DFT (r2SCAN) run on Ba5Ir4VO18 [P1] finished: mass per unit volume = 6.74 g/cm3, energy relative to competing phases = 158 meV per atom, crystal binding energy relative to isolated atoms = 5.24 eV atom⁻¹